First-principles data

When MgNi2Bi4 (space group Cmcm) is calculated with r²SCAN+rVV10, the mean interband ε2 from 800 to 2500 nm is 32.
We ran r2SCAN on Y2ScHfN4 (space group P2/m) and found that its field gradient Vzz (Sc) is 0.69 ×10²¹ V/m², its field gradient's asymmetry (Sc) is 0.07, its quadrupole coupling size (Sc) is 3.69 MHz, its highest NQR line (Sc) is 0.789 MHz, its field gradient Vzz (Hf) is 4.56 ×10²¹ V/m² and its field gradient's asymmetry (Hf) is 0.85.
When C10H22Cl4Cu2N2 (space group P21/c) is calculated with r²SCAN+rVV10, the gap slope with pressure is 204 meV/GPa, the calculated gap slope with log volume is -3.44 eV, the calculated least direct gap slope with log volume is -3.52 eV and the hydrostatic bulk modulus is 16.8 GPa.
When Fr4CuSb2Cl12 (space group C2/m) is calculated with r²SCAN+rVV10, the spin polarisation of current is -7 %.
When CsCl-type NaCl is calculated with r2SCAN, the mean Bader basin volume (Na) is 9.6 Å³ and the mean Bader basin volume (Cl) is 31.8 Å³.
We ran r2SCAN on Ta2NiRh2 (space group Cmc21) and found that its electrons per atom (filled shells, Ta 5d) is 3.8, its band centre from the Fermi level (filled shells, Ta 5d) is -3.33 eV, its electrons per atom (filled shells, Ni 3d) is 8.8, its band centre from the Fermi level (filled shells, Ni 3d) is -2.09 eV, its electrons per atom (filled shells, Rh 4d) is 8.2 and its band centre from the Fermi level (filled shells, Rh 4d) is -3.57 eV.
We ran r2SCAN on PdAuZnAl (space group F-43m) and found that its states at the Fermi level per eV per atom of its element (Pd 4d) is 0.19, its states at the Fermi level per eV per atom of its element (Au 5d) is 0.073, its states at the Fermi level per eV per atom of its element (Zn 3d) is 0.007 and its states at the Fermi level per eV per atom of its element (Al 3p) is 0.37.
We ran PBEsol+DMFT on Ta2Cr2AlC3 (space group P63/mmc) (+1% isotropic strain within the (0001) plane) and found that its largest lasting moment of a d shell in the paramagnet is 0.646 μB, its largest instantaneous moment of a d shell is 2.037 μB and its mass enhancement of the quasiparticles is 1.608.
We ran HSE06 on the Se vacancy (V_Se) in ordered Mg0.5Zn0.5Se0.5S0.5 (space group R3m) and found that its transition level above valence band (+2/0) is 1.76 eV, its transition level below conduction band (+2/0) is 1.26 eV, its transition level above valence band (0/-1) is 2.86 eV, its transition level below conduction band (0/-1) is 0.16 eV, its transition level above valence band (-1/-2) is 2.93 eV and its transition level below conduction band (-1/-2) is 0.10 eV.
We ran r²SCAN+rVV10 on a Te(10-10)/ScVO4(100) stack and found that its work of separation is 0.334 J/m², its shortest distance across is 3.21 Å and its interface dipole is -0.660 eV.
We ran G0W0@r²SCAN on Sc2TiO5 (space group Cmc21) and found that its calculated excess of the least direct gap over the band gap by G0W0, before the exciton is 0.04 eV.
We ran r²SCAN+rVV10 on the random-alloy phase of Cu2Cd0.5Zn0.5GeTe4 (space group I-42m) and found that its mean nearest neighbour distances (Cd–Te) is 2.82 Å and its mean nearest neighbour distances (Zn–Te) is 2.66 Å.